orthorhombic ordered CaS0.2Se0.8 (No. 71); DFT-r2SCAN; mass density 3.552 g/cc; average nearest-neighbour interatomic distance 2.928 Å; lattice parameter a 4.167 Å; lattice parameter b 5.900 Å; c 20.85 Å; mean distance between the calcium site and the 6 closest atoms 2.949 Å
orthorhombic Ca4BiNTe (No. 63), hole transport; HSE06 + spin-orbit coupling; S (900 K, doping 1e+18 cm⁻³) 500 μV K⁻¹; S (900 K, doping 1e+19 cm⁻³) 324 μV K⁻¹; S (900 K, doping 1e+20 cm⁻³) 161 μV K⁻¹
rhombohedral KZn(BH4)3 (No. 146); DFT-r2SCAN; convex hull distance ΔE_hull 16 meV per atom; energy of cohesion 3.08 eV/atom; mass density 1.27 g/cc
LiAg2IrF8 (P2/m); r2SCAN+rVV10; splitting between the top valence band and the next same-spin band 0.00 eV
tetragonal CaRu4Sn6(001) surface (No. 121), slab thickness = 14.7 Å; rMS-RPBEl; N(E) within ~0.2 eV of EF 0.715 states/eV per atom
tetragonal Zn3In2N4 (No. 137); DFT-r2SCAN; mass density 6.63 g/cc; energy of cohesion 3.05 eV/atom; N(EF) 0.01 per eV per atom
trigonal WAs2Te2 (No. 156); r2SCAN+rVV10; mass density 7.54 g/cc; formation energy with respect to competing phases 28 meV per atom; energy of cohesion 3.95 eV/atom
tetragonal NaYTe4O10 (No. 133), structure from r2SCAN relaxation; HSE06 with spin-orbit coupling; calculated smallest direct gap 4.46 eV
MgZnSi2P4 (I-4); DFT-r2SCAN; thermal pressure slope ∂Pth/∂T along a at 300 K 1.4 MPa/K; compressive thermal stress along b per unit temperature rise in a fixed cell at 300 K 1.4 MPa/K; compressive thermal stress along c per unit temperature rise in a fixed cell at 300 K 0.97 MPa/K
monoclinic BaGa4O7 (No. 15), hole transport; r2SCAN + spin-orbit coupling; maximum S²σ/τ at 300 K 12 ×10¹⁰ W/(m K² s); maximum S²σ/τ at 600 K 16 ×10¹⁰ W/(m K² s); maximum S²σ/τ at 900 K 18 ×10¹⁰ W/(m K² s)
orthorhombic Ba2AgAuIn (No. 59); DFT-r2SCAN; cell volume per atom 31 Å³ per atom
rhombohedral NiTa8C4S8 (No. 166); DFT-r2SCAN; net magnetization 0.1 Bohr magnetons per atom
I4/mmm In(101) on P6_3/mmc AgCoO2(0001); r2SCAN+rVV10; closest atomic contact across the interface 2.14 Å; potential step due to the interface dipole 0.02 eV
orthorhombic NbSi (No. 62); DFT-r2SCAN; interband part of Im ε(ω) at a photon energy of 3 eV 14; interband part of Im ε(ω) at a photon energy of 5 eV 10
orthorhombic Sr2RhAuAl4 (No. 38); DFT-r2SCAN; second-order elastic constant C44 25.2 GPa; second-order elastic constant C55 28.4 GPa; second-order elastic constant C66 61.5 GPa
L21 TaFe2Al, pressurized to 4 GPa; EAM (force field); cell volume per atom 13 Å³ per atom
Sc2ZrZn8 (Immm); DFT-r2SCAN; 3d-projected electron count per Sc site in the occupied bands 2.4; barycentre of the filled part of the Sc 3d band referenced to the Fermi energy -1.78 eV; 4d-projected electron count per Zr site in the occupied bands 3.7; barycentre of the filled part of the Zr 4d band referenced to the Fermi energy -1.64 eV; 3d-projected electron count per Zn site in the occupied bands 9.9; barycentre of the filled part of the Zn 3d band referenced to the Fermi energy -7.53 eV
tetragonal Ru5Ir4 (No. 139); DFT-r2SCAN; net magnetization 0.0 Bohr magnetons per atom
hexagonal ordered Li3Sb0.5As0.5 (No. 187), superlattice with a 1 + 1 repeat; PBEsol+D3; cell volume per atom 17 Å³ per atom
monoclinic C12H8Cl2N4Pd (No. 14); r2SCAN+rVV10; convex hull distance ΔE_hull 314 meV per atom; energy of cohesion 5.09 eV/atom; mass density 1.88 g/cc
Pm-3m ThRh3(111) on Fm-3m Cu(111), coincidence cell 2; r2SCAN+rVV10; work per unit area to separate the interface into two free surfaces 3.40 J m-2; closest atomic contact across the interface 2.46 Å; ΔΦ (ThRh3 relative to Cu) -0.978 eV
RaCaAs2 (P-6m2); r2SCAN+rVV10; real permittivity ε′ at 633 nm 10; imaginary permittivity ε″ at 633 nm 4.1
rhombohedral magnesium germanium nitride (No. 166); mBJ; hole effective mass mh* harmonically averaged over directions 0.752 m0
Mg0.3125Hg0.6875Te–CdTe0.875Se0.125 heterointerface grown on CdTe(001); HSE06 + spin-orbit coupling; conduction-band edge of CdTe0.875Se0.125 above that of Mg0.3125Hg0.6875Te 0.438 eV; valence-band edge of Mg0.3125Hg0.6875Te above that of CdTe0.875Se0.125 0.179 eV; calculated energy gap of Mg0.3125Hg0.6875Te 0.524 eV; calculated energy gap of CdTe0.875Se0.125 1.141 eV
trigonal GaAl2PAs2 (No. 156); DD-r2SCANH; calculated direct gap Eg,dir 2.401 eV
cubic Ca2MnH6 (No. 225); DFT-r2SCAN; 3d-projected electron count per Mn site in the occupied bands 6.2; DOS-weighted average of E − E_VBM over occupied Mn 3d states -1.37 eV; 1s-projected electron count per H site in the occupied bands 1.4; DOS-weighted average of E − E_VBM over occupied H 1s states -4.04 eV
hexagonal Cs2KAs (No. 194), at 300 kelvin; r2SCAN+rVV10; κL along a in a single 100 nm grain 0.45 W m-1 K-1; intragrain lattice thermal conductivity along b for a grain size of 100 nm 0.45 W m-1 K-1; lattice thermal conductivity along the c axis within a single 100 nm grain 0.52 W m-1 K-1
tetragonal LiZnPSe4 (No. 82), at 300 kelvin; r2SCAN+rVV10; κL 2.6 W m-1 K-1; isotopically pure lattice thermal conductivity 2.6 W m-1 K-1; lattice contribution to the thermal conductivity with 100 nm grains 1.7 W m-1 K-1; lattice contribution to the thermal diffusivity 1.7 mm²/s; volumetric specific heat at constant volume 1.54 MJ/(m³ K); specific-heat-weighted anharmonic phonon linewidth in percent of frequency 2.4
rhombohedral barium carbodiimide (No. 166); DFT-r2SCAN; average QTAIM atomic volume of Ba 27.4 Å3; average QTAIM atomic volume of C 8.8 Å3; average QTAIM atomic volume of N 21.8 Å3
Bi2WO6 (Pca21); DFT-r2SCAN; high-frequency dielectric constant ε∞ 5.68; ionic dielectric constant 35.5; real part of the refractive index 2.38; birefringence 0.046; normal-incidence reflectance below the band gap 0.167; electronic polarizability volume 18.2 Å³ per formula unit
orthorhombic YSc2Cu2 (No. 63); DFT-r2SCAN; interband part of Im ε(ω) at a photon energy of 3 eV 8.5; interband part of Im ε(ω) at a photon energy of 5 eV 7.6
orthorhombic BaMgTaN3 (No. 63); DFT-r2SCAN; density of states effective mass for electrons 0.66 m0; effective density of states in the conduction band at 300 K 1.3e+19 cm⁻³; energy separation to the next conduction band 1.05 eV; mh* 0.75 m0; hole density-of-states effective mass 3.0 m0; effective density of states in the valence band at 300 K 1.3e+20 cm⁻³